According to vdW-DF-cx, tetragonal KScRu2O6 (P4/mmm, tetragonal) has a conventional cell volume of 114.9 Å³ and a number of atoms in the cell of 10. At the SCAN level, tetragonal Ga4CO4 (I-4, tetragonal) shows a conventional cell volume (18 atoms) of 232.6 Å³. According to DFT (r2SCAN), NaMg4 (I4/m) has a conventional cell volume of 244.3 Å³, a number of atoms in the cell of 10 and a volume per atom of 24.43 Å³. At the AM05 level, tetragonal RbLi2CuO2 (I4mm, tetragonal) shows a conventional cell volume of 167.3 Å³, a number of formula units Z of 2 and a volume per atom of 13.95 Å³. According to SevenNet-l3i5 (machine-learned potential), trigonal SrMg2Sb2 (P-3m1, trigonal) has a conventional cell volume of 154.3 Å³, a number of formula units Z of 1 and a volume per atom of 30.87 Å³. At the r2SCAN+rVV10 level, TaMn4Pt (F-43m) shows a conventional cell volume (24 atoms) of 294.3 Å³. At the DFT-PBEsol level, tetragonal CrMnPt6 (P4/mmm, tetragonal) shows a conventional cell volume of 115.5 Å³ and a number of atoms in the cell of 8. According to DFT (r2SCAN), rhombohedral Cu3AgO2 (R-3m, rhombohedral) has a conventional cell volume (hexagonal axes, Z = 3) of 254.0 Å³. At the r2SCAN+rVV10 level, trigonal Ce2H2BrCl3 (P3m1, trigonal) shows a conventional cell volume of 180.4 Å³ and a number of atoms in the cell of 8. At the DFT (r2SCAN) level, monoclinic SrMgHg2Al2 (C2/m, monoclinic) shows a conventional cell volume of 279.6 Å³ and a number of atoms in the cell of 12. According to SCAN, TaNbC (P3m1) has a conventional cell volume (3 atoms) of 41.43 Å³. According to rVV10, triclinic Zr4S2Te5Se (P1, triclinic) (remark: doubtful: it relaxed to a cell whose proportions differ from the given one's by over 8%) has a conventional cell volume of 349.9 Å³ and a number of atoms in the cell of 12. According to DFT (r2SCAN), tetragonal BaSrHgSn (P4/nmm, tetragonal) has a conventional cell volume of 279.5 Å³, a number of formula units Z of 2 and a volume per atom of 34.94 Å³. At the DFT-PBEsol level, orthorhombic BaIrIn2 (Cmcm, orthorhombic) shows a conventional cell volume (16 atoms) of 400.2 Å³. According to MEAM (force field), cubic Pd (Fm-3m, cubic) has a conventional cell volume (4 atoms) of 58.82 Å³. According to r2SCAN+rVV10, ε-Ag2V4O11 has a conventional cell volume (Z = 2) of 397.5 Å³. According to r2SCAN+rVV10, orthorhombic HgCdO2 (Pmma, orthorhombic) has a conventional cell volume (8 atoms) of 109.6 Å³. According to optB86b-vdW, monoclinic Ca2(O2)Cl2 (C2/m, monoclinic) has a conventional cell volume of 231.5 Å³ and a number of formula units Z of 2. At the DFT (LDA) level, orthorhombic Sc2GaAl2P5 (Imm2, orthorhombic) shows a conventional cell volume of 433.0 Å³, a number of atoms in the cell of 20 and a volume per atom of 21.65 Å³. According to r2SCAN+U, monoclinic Ca3ErTi4O12 (Pm, monoclinic) has a conventional cell volume (20 atoms) of 223.6 Å³. At the DFT-PBEsol level, hexagonal HgCdS2 (P6_3mc, hexagonal) shows a conventional cell volume of 201.3 Å³ and a number of formula units Z of 2. According to SOGGA, h-WO3 (P6/mmm, hexagonal) has a conventional cell volume of 180.3 Å³ and a number of atoms in the cell of 12. According to r2SCAN+rVV10, NaRaF3 (Pm-3m) has a conventional cell volume (Z = 1) of 76.15 Å³ and a volume per atom of 15.23 Å³. According to PET-MAD-S 1.6 (machine-learned potential), HfZn2Ge (P4/mmm) has a conventional cell volume (4 atoms) of 64.11 Å³. According to DFT (r2SCAN), tetragonal Sr2CaCu (P4mm, tetragonal) has a conventional cell volume (4 atoms) of 147.5 Å³. According to optB88-vdW, monoclinic CsRbLi2Zn2S4 (C2, monoclinic) has a conventional cell volume of 462.7 Å³ and a number of formula units Z of 2. At the PET-OMat-S (machine-learned potential) level, rhombohedral Ga5P3As2 (R3m, rhombohedral) shows a conventional cell volume (hexagonal axes) of 660.1 Å³ and a number of formula units Z of 3. According to DFT (r2SCAN), tetragonal MgV2Ga4 (I4/mmm, tetragonal) has a conventional cell volume (14 atoms) of 222.0 Å³ and a volume per atom of 15.86 Å³. According to DFT-PBEsol, cubic AcB6 (Pm-3m, cubic) has a conventional cell volume (7 atoms) of 72.94 Å³. According to r2SCAN+D3(BJ)-ATM, hexagonal ZrTiN2 (P-6m2, hexagonal) has a conventional cell volume of 42.85 Å³ and a number of formula units Z of 1. According to r2SCAN+U, triclinic Fe7O2F14 (P-1, triclinic) has a conventional cell volume (23 atoms) of 290.9 Å³ and a volume per atom of 12.65 Å³. According to hybrid DFT (HSE06), tetragonal AgAuCu2In8 (I4/mmm, tetragonal) has a conventional cell volume (Z = 2) of 542.9 Å³.